{"compound": "amorphous Si62B17Y11Al10 oxynitride with 20% N", "method": "r²SCAN+rVV10", "remark": "a learned potential made the glass", "longitudinal sound velocity vl [km/s]": 6.40, "transverse sound velocity vt [km/s]": 3.74}
{"compound": "Ba4Ag3Ge20", "space_group": "Pm-3n, #223", "method": "revPBE+D3", "longitudinal velocity of sound [km/s]": 3.85, "vT [km/s]": 1.95, "Debye temperature [K]": 226, "experiment": "Debye temperature 323 K (type-I clathrate, calorimetric, heat capacity)"}
{"compound": "LuNiSi3", "space_group": "Cmmm, #65", "method": "DFT-PBE", "longitudinal velocity of sound [km/s]": 5.95, "vT [km/s]": 3.54, "Debye temperature [K]": 463}
{"compound": "hcp lutetium", "method": "DFT-r2SCAN", "longitudinal velocity of sound [km/s]": 3.13, "vT [km/s]": 1.92, "Debye temperature [K]": 204, "experiment": "longitudinal speed of sound 2.765 km/s (293 K), transverse speed of sound 1.574 km/s (293 K), Debye temperature 183 K (calorimetric, limit T to 0 K)"}